Simulation summary

formula, symmetry, theory, result
monoclinic Na₆Mn₂V₄O₁₅, #13, r2SCAN+U, magnetic moment at the Mn site 4.17 μ_B
tetragonal americium(III) oxybromide, #129, r2SCAN+rVV10, magnetic moment at the Am site 5.42 μ_B; magnetic moment at the O site -0.07 μ_B
rhombohedral Y₂Ru₃Al, #166, r²SCAN, magnetic moment at the Y site -0.13 μ_B; magnetic moment at the Ru site 0.84 μ_B
orthorhombic Y₂VO₅, #19, r2SCAN+U, magnetic moment at the V site 0.76 μ_B
tetragonal SrMg₂RhGa, #123, r²SCAN, magnetic moment at the Sr site 0.07 μ_B; magnetic moment at the Rh site 0.09 μ_B
trigonal RbTlUCl₆, #163, r2SCAN+U, magnetic moment at the U site 1.89 μ_B
K3PaBr6, P21/c, r2SCAN+rVV10, magnetic moment at the Pa site 1.77 μ_B
orthorhombic BaPuO₄, #57, r2SCAN+U, magnetic moment at the Pu site 1.87 μ_B
monoclinic BiCmBr₆, #5, r2SCAN+rVV10, Cm magnetic moment 6.75 μ_B
monoclinic Fe₅O₂F₈, #14, r2SCAN+U, magnetic moment at the O site -0.15 μ_B
orthorhombic Rb₂TiVS₄, #70, r2SCAN+rVV10, magnetic moment at the Ti site 0.57 μ_B; magnetic moment at the V site 1.78 μ_B; magnetic moment at the S site -0.04 μ_B
monoclinic Tl₃Mn₂CrS₆, #12, r²SCAN, magnetic moment at the Mn site 3.85 μ_B; magnetic moment at the Cr site 2.83 μ_B
rhombohedral CuRhF₆, #148, r²SCAN, magnetic moment at the Cu site 0.99 μ_B; magnetic moment at the Rh site 0.35 μ_B; magnetic moment at the F site 0.10 μ_B
fluorite neptunia, -, r2SCAN+U, magnetic moment at the Np site 2.70 μ_B
tetragonal Y₂TiInN, #123, r²SCAN, magnetic moment at the Y site 0.07 μ_B; magnetic moment at the Ti site 0.86 μ_B; magnetic moment at the In site -0.09 μ_B; magnetic moment at the N site -0.09 μ_B
tetragonal Ta₆MoCr, #139, r²SCAN, magnetic moment at the Mo site 0.09 μ_B; magnetic moment at the Cr site 1.48 μ_B
monoclinic MnPd₆Cu₂, #12, r²SCAN, magnetic moment at the Mn site 4.09 μ_B; magnetic moment at the Cu site 0.03 μ_B
V5Se2S6, C2/m, r²SCAN, magnetic moment at the Se site -0.11 μ_B
hexagonal AuSc₄N₃, #194, r²SCAN, magnetic moment at the Au site 0.05 μ_B
orthorhombic ScPuS₃, #62, r²SCAN, magnetic moment at the Pu site 4.72 μ_B
AgMg2SnSe4, I-42m, r2SCAN+rVV10, magnetic moment at the Sn site 0.12 μ_B; magnetic moment at the Se site 0.10 μ_B
CeCo2As2, I4/mmm, r²SCAN, magnetic moment at the Ce site -0.83 μ_B; magnetic moment at the Co site 1.19 μ_B; magnetic moment at the As site 0.03 μ_B
KPuSn2Cl8, P-1, r2SCAN+U, magnetic moment at the Pu site 4.73 μ_B
tetragonal ScMg₃, #123, r²SCAN, magnetic moment at the Sc site 0.41 μ_B